{"compound": "SrCa3N2I2", "space_group": "P3m1", "method": "r²SCAN + spin-orbit coupling", "VB spin splitting [meV]": 0.00, "SOC-induced conduction-band spin splitting [meV]": 0.00}
{"compound": "Cs3Li2GaMo4O16", "space_group": "I-42d", "method": "r²SCAN + spin-orbit coupling", "VB spin splitting [meV]": 0.00, "SOC-induced conduction-band spin splitting [meV]": 0.00}